1. Sc2Mg3Zn2 (Cmmm): r2SCAN meta-GGA formation energy relative to the convex hull 39 meV atom⁻¹, cohesive energy E_c 2.50 eV atom⁻¹, DOS at E_F 0.61 per eV per atom, band-structure Sommerfeld coefficient γ_band 10.01 mJ/(mol K²), density 3.38 g/cm^3
2. Ni3Ag (Pm-3m), on the lattice of Ni3In: PBEsol+DMFT Sommerfeld coefficient γ 79.52 mJ/(mol K²)